DFT results

| compound | space group | system | theory | remark | result |
|---|---|---|---|---|---|
| C6HN2OS4 | Fdd2 | - | r²SCAN+rVV10 | - | permittivity at 633 nm (ε1) 1.4; permittivity at 633 nm (ε2) 8.6 |
| InSc2Se | R-3m | - | r2SCAN | - | shear modulus 38.4 GPa; Young's modulus 98.2 GPa; Poisson ratio 0.28; density 5.26 g/cm³; hydrostatic bulk modulus 74.2 GPa; universal anisotropy index 2.1 |
| amorphous SiB1.326 (ρ = 2.421 g/cm³) | - | - | r²SCAN+rVV10 | a learned potential made the glass; this method failed its lab check; its conductivities tend to be low | Allen-Feldman thermal conductivity (600 K) 0.905 W/(m K) |
| RbK2Br3 | Immm | - | r²SCAN+rVV10 | - | field gradient Vzz (Rb) 1.01 ×10²¹ V/m²; field gradient's asymmetry (Rb) 0.68; quadrupole coupling size (Rb) 3.26 MHz; highest NQR line (Rb) 1.75 MHz; field gradient Vzz (K) 0.26 ×10²¹ V/m²; field gradient's asymmetry (K) 0.78 |
| BiSrO2Br | Cmcm | interstitial H | r²SCAN with HSE06 band edges | - | transition level above valence band (+1/-1) 3.11 eV; transition level below conduction band (+1/-1) 1.14 eV |
| MoAlSc2O6 | R3 | - | r²SCAN+U and HSE06 | - | largest shear thickness coupling k2 1.8 %; largest clamped film e31f 0.63 C/m²; largest harvesting figure 3.2 GPa |
| Ga2SrB2O7 | Cmcm | - | r2SCAN | - | highest phonon frequency 1449 cm-1; highest longitudinal phonon frequency at gamma 1449 cm-1; mean phonon frequency 500 cm-1; Debye temperature of the mean phonon frequency 958 K; widest phonon gap 220 cm-1; zero point energy 92.9 meV/atom |
| ScRh6SiP3 | P-6 | - | r2SCAN | - | colour CIELAB (L*) 77; colour CIELAB (a*) -3; colour CIELAB (b*) 3; colour CIELAB (C*) 4 |
| MoNaP2O7 | P21/c | - | r²SCAN+U | - | electron effective mass 2.60 electron masses |
| C18H14Cl2N2Pd | C2/c | - | r²SCAN+rVV10 | - | energy above hull 204 meV/atom; cohesive energy 5.16 eV/atom; density 1.88 g/cm³ |
| m-hafnium dioxide | - | O-site N paired with Hf-site Sn | HSE06 | - | binding energy (positive if they attract) (N_O(+4) + Sn_Hf(0) → N_O–Sn_Hf(+4)) 0.09 eV; binding energy (positive if they attract) (N_O(+2) + Sn_Hf(0) → N_O–Sn_Hf(+2)) 0.31 eV; binding energy (positive if they attract) (N_O(+1) + Sn_Hf(0) → N_O–Sn_Hf(+1)) 0.43 eV; binding energy (positive if they attract) (N_O(-1) + Sn_Hf(0) → N_O–Sn_Hf(-1)) 0.33 eV |
| ZnMg2As2 | P3m1 | (10-10) slab, a half layer of Mg termination above MgAs, from the bulk band edges | HSE06 | - | surface electron affinity 2.50 eV |
| Pd3RhSc4 | P4/mmm | - | r2SCAN | - | bulk modulus 128 GPa |
| Na2AcPaSe4 | P2/m | - | r²SCAN+rVV10 | - | magnetic moment 0.00 μB per atom |
| Ga3Mg7 | C2/m | - | r2SCAN | - | shear modulus 19.8 GPa; Young's modulus 52.1 GPa; Poisson ratio 0.32; density 3.15 g/cm³; hydrostatic bulk modulus 46.9 GPa; universal anisotropy index 0.60 |
| SnBe2SiAs4 | I-4 | - | PET-MAD-S 1.6 (machine-learned potential) | - | shear modulus (Hill average) 48.97 GPa; Young's modulus (Hill average) 119.1 GPa; elastic constant C11 116.3 GPa; elastic constant C12 45.75 GPa; elastic constant C13 47.08 GPa; elastic constant C33 117.7 GPa |
| Ni3Co | P4/nmm | - | PET-OMat-S (machine-learned potential) | - | elastic constant C44 131.5 GPa; Poisson's ratio (Hill average) 0.290; longitudinal speed of sound in a polycrystal 5.940 km/s; transverse speed of sound in a polycrystal 3.232 km/s; elastic Debye temperature 486.0 K |
| Ti2Y | R-3m | - | HISS+SOC | - | volume 21.6 Å³ per atom |
| ZnSc2B2 | Cmmm | - | r2SCAN | - | resistivity times mean free path along worst axis 15.9 ×10⁻¹⁶ Ω m² |
| Y8C5 | C2/m | (20-1) slab | r2SCAN | - | adsorption energy of whole NH3 in r2SCAN -0.94 eV |
| AgP15 | P-1 | self-trapped electron | r²SCAN+rVV10 | no self-trapped carrier was found | trapping energy 0.00 eV |
| Nb3LaBa3O12 | R3m | - | r2SCAN | - | mean Bader charge (Ba) 1.59 e; mean Bader charge (La) 2.22 e; mean Bader charge (Nb) 2.80 e; mean Bader charge (O) -1.28 e |
| CoMnSeO6 | C2/c | - | r²SCAN+U | - | magnetisation 0.54 T |
| Sr2SnSi2 | Cmmm | - | r2SCAN | - | formation energy -0.52 eV per atom |